As1 Sb1 Sn1 Zn1 (Cc), CB electrons by r²SCAN + SOC (remark: The undoped crystal's own electrons and holes change the coefficient by 10 μV/K or more up to 10¹⁸ per cm³ at 600 K and up to 10¹⁹ at 900 K, and the second set's often at heavier doping and lower temperature too. Those values hang on the gap, and on giving electrons and holes the same relaxation time. r2SCAN usually makes a gap too narrow. HSE06 gives these bands a gap of 0.45 eV) -> peak thermoelectric power factor per relaxation time at 300 K 8.6 ×10¹⁰ W/(m K² s), peak thermoelectric power factor per relaxation time at 600 K 30 ×10¹⁰ W/(m K² s), peak thermoelectric power factor per relaxation time at 900 K 57 ×10¹⁰ W/(m K² s)
Ge1 In1 Pd6 Sr2 (C2/m) by r2SCAN meta-GGA -> average atomic basin volume of strontium from Bader analysis 20.0 Å³, average atomic basin volume of palladium from Bader analysis 23.2 Å³, average atomic basin volume of indium from Bader analysis 21.9 Å³, average atomic basin volume of germanium from Bader analysis 17.1 Å³
Mo1 Ni3 O10 Te2 (P212121) by r²SCAN+U -> d ln M/d ln V 0.03, K 52.1 GPa
Ag1 La2 Zn1 (Fm-3m) by r2SCAN meta-GGA -> formation energy from the elements -0.28 eV per atom